Computed values

compound, symmetry, functional, bulk modulus K [GPa]
BaSrMn2O5, "P4/mmm, No. 123", r2SCAN+U, 132
Ca2FeTaO6, P21/c, r2SCAN+U, 177